First-principles data

r2SCAN predicts that tetragonal LaScIr2Al (space group I-4m2, No. 119) has a reflectance (450 nm) of 52 %, a reflectance (550 nm) of 49 %, a reflectance (633 nm) of 46 % and a reflectance (650 nm) of 46 %.
r2SCAN predicts that monoclinic Sc2Pd2Ga3Al (space group Cm, No. 8) has a reflectance (450 nm) of 49 %, a reflectance (550 nm) of 53 %, a reflectance (633 nm) of 54 % and a reflectance (650 nm) of 55 %.
r2SCAN predicts that CsCl-type ScMg has a reflectance (450 nm) of 55 %, a reflectance (550 nm) of 58 %, a reflectance (633 nm) of 56 % and a reflectance (650 nm) of 55 %.
r2SCAN predicts that tetragonal Y2CuZn3Ga4 (space group P-4m2, No. 115) has a reflectance (450 nm) of 54 %, a reflectance (550 nm) of 56 %, a reflectance (633 nm) of 56 % and a reflectance (650 nm) of 56 %.
r2SCAN predicts that tetragonal BaPdSnSi2 (space group I4mm, No. 107) has a reflectance (450 nm) of 53 %, a reflectance (550 nm) of 51 %, a reflectance (633 nm) of 49 % and a reflectance (650 nm) of 49 %.
r2SCAN gives Pd5Zn2As (space group Pbam) a reflectance (450 nm) of 52 %, a reflectance (550 nm) of 59 %, a reflectance (633 nm) of 60 % and a reflectance (650 nm) of 61 %.
r2SCAN predicts that SrTi2Ir2 (space group I4/mmm) has a reflectance (450 nm) of 44 %, a reflectance (550 nm) of 44 %, a reflectance (633 nm) of 46 % and a reflectance (650 nm) of 46 %.
r2SCAN predicts that monoclinic La8NiCu2 (space group C2/m, No. 12) has a reflectance (450 nm) of 61 %, a reflectance (550 nm) of 67 %, a reflectance (633 nm) of 66 % and a reflectance (650 nm) of 66 %.